{"formula": "GePoO4", "sg": "I41/a", "xc": "r²SCAN", "shear modulus of elasticity [GPa]": 73, "elastic modulus [GPa]": 194}
{"formula": "Mo2ZrTiSi4", "sg": "Pm", "xc": "PET-OMAD-S (machine-learned potential)", "remark": "without LO-TO splitting", "highest optical phonon frequency at Γ [1/cm]": 446}
{"formula": "WSi2(110)/1L MoSSe (Se side down) contact", "xc": "r²SCAN+rVV10 with HSE06 band edges", "remark": "this method failed a lab check: a barrier's change between two contacts, against spectra", "ΦBn [eV]": 0.699, "ΦBp [eV]": 1.25}
{"formula": "Ba2LaCo2TaO8", "sg": "P4/mmm", "case": "(0 0 1) surface, half a layer of La termination above 2 O", "xc": "r²SCAN", "remark": "The ionisation energy lies outside the usual range, so it may be wrong", "γ_surf [J/m2]": 1.5}
{"formula": "Tl4CeY3Se8", "sg": "R-3m", "xc": "r²SCAN+rVV10", "size of the spin moment per cerium atom with spin-orbit interaction included [μ_B]": 1.00, "total spin moment (SOC included) [μB per formula unit]": 0.99}
{"formula": "W2ZnO4", "sg": "Fd-3m", "case": "-1.5% biaxial strain in the (111) plane", "xc": "HSE", "average volume per atom [Å^3/atom]": 11}
{"formula": "C18H22N8O2S2", "sg": "P-1", "xc": "r²SCAN+rVV10", "hole effective mass mh* at 14° to the [1−11] axis [m₀]": 1.6, "hole effective mass mh* at 22° to the [1−1−1] axis [m₀]": 4.6, "hole effective mass mh* at 16° to the [110] axis [m₀]": 34}
{"formula": "Y(SH)3", "sg": "P63/m", "xc": "r²SCAN", "electron DOS effective mass [m₀]": 0.57, "effective density of states in the conduction band at room temperature [per cm³]": 1.1e+19, "spacing of the two lowest CBs [eV]": 0.52, "hole effective mass mh* [m₀]": 0.84, "m*_DOS,h [m₀]": 0.88, "effective density of states in the valence band at room temperature [per cm³]": 2.1e+19}
{"formula": "KNaHgSe2", "sg": "P2/c", "xc": "r²SCAN+SOC", "valence-band spin splitting Δv [meV]": 0.00, "valence-band spin-splitting coefficient α [eV Å]": 0.00, "conduction-band spin splitting [meV]": 0.00, "conduction-band spin-splitting constant α [eV Å]": 0.00}
{"formula": "Li2WCl6", "sg": "R-3", "xc": "r²SCAN+U+rVV10", "energy above the ground-state hull [meV/atom]": 0.0, "density [g cm⁻³]": 3.52}
{"formula": "Ho3In5", "sg": "Cmcm", "xc": "r²SCAN", "average volume per atom [Å^3/atom]": 25}
{"formula": "orthorhombic Sb2Se3(100)/trigonal CaZn2P2(10-11) heterointerface", "xc": "r²SCAN+rVV10 with HSE06 band edges", "hole barrier from Sb2Se3 into CaZn2P2 [eV]": -1.21, "electron barrier from CaZn2P2 into Sb2Se3 [eV]": -1.37}